According to r²SCAN, Ca2Ru2O7 (calcium ruthenium oxide) [Ima2, No. 46] (300 K) has an upper cut-off frequency enclosing 50% of the integrated spectral thermal conductivity κ(ω) for 100 nm grains of 71 1/cm and an upper cut-off frequency enclosing 90% of the integrated spectral thermal conductivity κ(ω) for 100 nm grains of 331 1/cm. At the r²SCAN level, Mg2SiO4 [P-3m1] (at 600 K) shows an upper cut-off frequency enclosing 50% of the integrated spectral thermal conductivity κ(ω) for 100 nm grains of 152 1/cm and an upper cut-off frequency enclosing 90% of the integrated spectral thermal conductivity κ(ω) for 100 nm grains of 469 1/cm. At the r²SCAN level, Cu2ZnO4 [R3m] (at 600 K) shows an upper cut-off frequency enclosing 50% of the integrated spectral thermal conductivity κ(ω) for 100 nm grains of 83 1/cm and an upper cut-off frequency enclosing 90% of the integrated spectral thermal conductivity κ(ω) for 100 nm grains of 221 1/cm. At the r²SCAN+rVV10 level, Ca3SbP [Pnma] (at 600 K) shows an upper cut-off frequency enclosing 50% of the integrated spectral thermal conductivity κ(ω) for 100 nm grains of 128 1/cm and an upper cut-off frequency enclosing 90% of the integrated spectral thermal conductivity κ(ω) for 100 nm grains of 246 1/cm. According to r²SCAN+rVV10, niobium pentoxide [P2_1/m, No. 11] (300 K) has an upper cut-off frequency enclosing 50% of the integrated spectral thermal conductivity κ(ω) for 100 nm grains of 100 1/cm and an upper cut-off frequency enclosing 90% of the integrated spectral thermal conductivity κ(ω) for 100 nm grains of 355 1/cm. According to r²SCAN+rVV10, brannerite-type magnesium metavanadate (300 K) has an upper cut-off frequency enclosing 50% of the integrated spectral thermal conductivity κ(ω) for 100 nm grains of 119 1/cm and an upper cut-off frequency enclosing 90% of the integrated spectral thermal conductivity κ(ω) for 100 nm grains of 582 1/cm. According to r²SCAN, α-manganese sulfide [Fm-3m, No. 225] (300 K) (remark: These force constants put the top of the spectrum at 303 cm⁻¹, where frozen waves give 320, so the fit is doubtful) has an upper cut-off frequency enclosing 50% of the integrated spectral thermal conductivity κ(ω) for 100 nm grains of 117 1/cm and an upper cut-off frequency enclosing 90% of the integrated spectral thermal conductivity κ(ω) for 100 nm grains of 213 1/cm. According to r²SCAN+rVV10, germanium phosphide [R3m, No. 160] (600 K) has an upper cut-off frequency enclosing 50% of the integrated spectral thermal conductivity κ(ω) for 100 nm grains of 98 1/cm and an upper cut-off frequency enclosing 90% of the integrated spectral thermal conductivity κ(ω) for 100 nm grains of 153 1/cm. At the r²SCAN+rVV10 level, AgHgCl4 (silver mercury chloride) [P2_1/c, No. 14] (300 K) shows an upper cut-off frequency enclosing 50% of the integrated spectral thermal conductivity κ(ω) for 100 nm grains of 43 1/cm and an upper cut-off frequency enclosing 90% of the integrated spectral thermal conductivity κ(ω) for 100 nm grains of 106 1/cm. According to r²SCAN, BaTa2O6 [Pbam] (at 600 K) has an upper cut-off frequency enclosing 50% of the integrated spectral thermal conductivity κ(ω) for 100 nm grains of 109 1/cm and an upper cut-off frequency enclosing 90% of the integrated spectral thermal conductivity κ(ω) for 100 nm grains of 404 1/cm. According to r²SCAN, CaAl2Sb2O7 [R32, No. 155] (300 K) has an upper cut-off frequency enclosing 50% of the integrated spectral thermal conductivity κ(ω) for 100 nm grains of 66 1/cm and an upper cut-off frequency enclosing 90% of the integrated spectral thermal conductivity κ(ω) for 100 nm grains of 169 1/cm. According to r²SCAN+U, Ca2V3O8 [C2/m] (at 600 K) has an upper cut-off frequency enclosing 50% of the integrated spectral thermal conductivity κ(ω) for 100 nm grains of 85 1/cm and an upper cut-off frequency enclosing 90% of the integrated spectral thermal conductivity κ(ω) for 100 nm grains of 266 1/cm.